Ta$_{4}$C$_{3}$N(001) surface (Pm$\bar{3}$m), slab: large by RPBE => adsorption energy of H by RPBE -0.18 eV